Calculated properties

r2SCAN gives Ba3ZnTiWO9 (P63mc) a hole mass (in the ab plane) of 2.8 m_e and a hole mass (along c) of 3.2 m_e.
Experiment gives Sr2RuH6 (Fm-3m) a density of 4.25 g/cm³ (fluorite-type metal lattice). r2SCAN gives Sr2RuH6 (Fm-3m) an energy above hull of 0.0 meV/atom, a cohesive energy of 3.36 eV/atom and a density of 4.29 g/cm³.
r2SCAN+rVV10 predicts that Ca₃MgTe₂Br₄ (R3m, No. 160) has a bulk modulus of 22 GPa.
HSE06 predicts that a Ca self-interstitial (Caᵢ) in Ca₃WO₆ (P2₁/c, No. 14) (remark: further charges may be stable) has a transition level above valence band (+2/+1) of 4.04 eV and a transition level below conduction band (+2/+1) of 0.70 eV.
r2SCAN+rVV10 with HSE06 band edges predicts that monolayer antimonene on Ag(110) (remark: this method failed a lab check: a barrier's change between two contacts, against spectra) has an electron barrier of 0.629 eV and a hole barrier of 0.840 eV.
HSE06+BSE predicts that Ag₃SO₄F (P4̄3m, No. 215) (P = 16 GPa) has a binding energy of the lowest direct exciton of 0.702 eV and a refractive index at 589 nm with excitons of 1.912.
r2SCAN gives Bi2GeO5 (Cmc21) (-3% biaxial strain in the (001) plane) a longest distance from Ge to its first shell of neighbours of 1.799 Å and a strain normal to the (001) plane of 1.806 %.
PBEsol predicts that ordered Cs₀.₅Rb₁.₅Te (P4̄m2, No. 115) (remark: without LO-TO splitting) has a top optical phonon of 85 cm⁻¹.
r2SCAN+rVV10 gives AlSiAsSe (P3m1) a volume of 24 Å³ per atom.
r2SCAN+rVV10 gives C8H20S2Si2 (P-1) a bulk over shear modulus of 2.30, a longitudinal sound speed of 3.37 km/s, a transverse sound speed of 1.77 km/s, a mean sound speed of 1.98 km/s, a Debye temperature of 274 K and a minimum lattice thermal conductivity of 0.83 W/(m K).
r2SCAN+rVV10 predicts that Hg₈Cd₇WTe₈S₈ (P1, No. 1) has an energy of formation of -0.3 eV per atom.
r2SCAN predicts that YbClF (P4/nmm, No. 129) has a shear modulus of 32.2 GPa, a Young's modulus of 82.6 GPa, a Poisson ratio of 0.28, a density of 7.34 g/cm³, a hydrostatic bulk modulus of 62.5 GPa and a universal anisotropy index of 0.36.
r2SCAN gives CaPtSb (Pnma) a rms displacement at 298 K (Ca, a) of 0.092 Å, a rms displacement at 298 K (Ca, b) of 0.097 Å, a rms displacement at 298 K (Ca, c) of 0.094 Å, a rms displacement at 298 K (Pt, a) of 0.098 Å, a rms displacement at 298 K (Pt, b) of 0.088 Å and a rms displacement at 298 K (Pt, c) of 0.087 Å.
r2SCAN gives the (001) surface of IrIn₂ (Fddd, No. 70) (top layer In, then Ir) a work function of 4.3 eV.
r2SCAN shifted to the HSE06 gap gives Na3Rh3TiS8 (R-3m) a computed onset above band gap of 0.23 eV, an onset of direct absorption at 10 per μm of 2.08 eV, a direct absorption at 589 nm of 13 per μm and an efficiency of an ideal solar cell 0.5 μm thick by direct absorption of 20.6 %.
r2SCAN gives the Ca-F pair (Ca_Zr–F_O) in baddeleyite (ZrO₂) a binding energy (positive if they attract) (Ca_Zr(-2) + F_O(+1) → Ca_Zr–F_O(-1)) of 0.86 eV.
r2SCAN gives HfZrO4 (P21/c) (at 300 K) a lattice thermal conductivity (a) of 14 W/(m K), a lattice thermal conductivity (b) of 13 W/(m K) and a lattice thermal conductivity (c) of 15 W/(m K).
r2SCAN gives Mn3Fe2Ge3 (P63/mcm) an energy of formation of -0.1 eV per atom.
r2SCAN predicts that RbAcPd₆O₈ (Pm3̄, No. 200) has a plasma frequency of 1.00 eV, a rms Fermi velocity of 1.71 ×10⁵ m/s and a resistivity times mean free path of 94.2 ×10⁻¹⁶ Ω m².
PBEsol + SOC gives Sr₃Ir₄Ga₄ (I4̄3m, No. 217) a resistivity rise at 300 K of 0.35 % per K, a resistivity at 77 K of 22 μΩ cm, a resistivity of 8nm wire along best of three axes at 300 K of 160 μΩ cm, a current weighted mean free path at 300 K of 3.0 nm, a Drude lifetime at 300 K of 9.2 fs and an electronic thermal conductivity by Wiedemann Franz at 300 K of 6.3 W/(m K).
r2SCAN+rVV10 with HSE06 band edges predicts that a vacant As site (Va_As) in AsP₅ (Cm, No. 8) has a transition level above valence band (0/-1) of 0.05 eV and a transition level below conduction band (0/-1) of 0.72 eV.
DD-RSH-CAM gives N at the O position (N_O) in ordered PbZr₀.₇₅Ti₀.₂₅O₃ (P1, No. 1) (1a (0.03, 0.38, 0.02)) (remark: further charges may be stable) a transition level above valence band (+3/-1) of 1.74 eV and a transition level below conduction band (+3/-1) of 2.70 eV.
r2SCAN+rVV10 predicts that SrCuInSe₃ (P2₁/m, No. 11) (300 K) has a cubic forces at classical thermal displacements percent of harmonic of 24, a four phonon percent of heat carrying phonons scattering of 7 and a tunnelling percent of conductivity of 16.
r2SCAN with HSE06 band edges predicts that the TaNi₃–β-Ga₂O₃(001) interface (remark: this method failed its lab check) has an electron barrier of 0.34 eV and a hole barrier of 3.85 eV.